Simulation summary

According to HSE06, Nb2Co2GaAs [I-42d] (on the lattice of Nb2Co2GaSb) has a computed band gap of 1.08 eV. According to HSE06, Cs2UBr5F [Cm] has a computed band gap of 3.28 eV. According to r²SCAN, Fe3Al2B2 [P2/m] has a computed band gap of 0.00 eV. At the HSE06 level, La2Br5 [#11] shows a computed band gap of 1.01 eV. According to HSE06, a (100) film of LaNiCuSi2 (about 8 Å thick (on the ordered crystal's own axes), with Ag for the outermost Cu) has a computed band gap of 0.00 eV. According to HSE06, Rh2SnTe [P21/c] has a computed band gap of 0.00 eV. According to HSEsol, SrPdSi3 [#107] has a computed band gap of 0.00 eV. According to r²SCAN, Zr2Ti2Ag [#67] (2/2 superlattice) has a computed band gap of 0.00 eV. At the r²SCAN level, HfTaN [#129] (spin-unpolarized) shows a computed band gap of 0.00 eV. At the HSE06 level, Hg2CdTe3 [#9] shows a computed band gap of 0.48 eV. At the LDA level, Lu2NS [#194] shows a computed band gap of 0.00 eV. At the HSE06 level, ZnBiS2I [#12] shows a computed band gap of 2.56 eV.